| crystal | symmetry | case | functional | remark | result |
|---|---|---|---|---|---|
| Mg7In8CrF40 | P-1 | - | DFT-r2SCAN | - | density 4.28 g cm⁻³; E_hull (compound itself excluded from the hull) 35 meV/atom; crystal binding energy relative to isolated atoms 4.41 eV per atom |
| B2 LiMg | Pm-3m | - | r2SCAN+rVV10 | - | magnetic moment per atom 0.0 μB per atom |
| tetragonal InPt₆W | P4/mmm | - | DFT-r2SCAN | - | η of the EFG at W 0.00; electric field gradient (EFG) V_zz at indium nuclei 2.54 ×10²¹ V/m²; η of the EFG at In 0.00; size of the In NMR quadrupolar coupling C_Q 47.4 MHz; highest In NQR frequency 7.90 MHz |
| 2H delafossite copper indium oxide | - | In_Cu | r2SCAN with HSE06 band edges | further charges may be stable | emission bandwidth at room temperature for electron capture by a center of charge +2 0.33 eV |
| HgTeCl | P-1 | sheet, 2 layers | rVV10 | - | cleaving energy 0.5 J m-2 |
| Sr6Bi2PN | P21/c | - | r2SCAN+rVV10 | - | Sr–N nearest-neighbor distance 2.62 Å; Sr–P nearest-neighbor distance 2.91 Å; Sr–Bi nearest-neighbor distance 3.43 Å |
| tetragonal Sn₄InAg₃Ba₂ | P-4m2 | - | DFT-r2SCAN | - | density 7.16 g cm⁻³ |
| LiCe3Pa3S8 | R-3m | - | DFT-r2SCAN | - | plasma frequency 2.81 eV; v_F,rms 4.63 ×10⁵ m/s; smallest principal plasma frequency 2.79 eV; maximum plasma frequency 2.86 eV |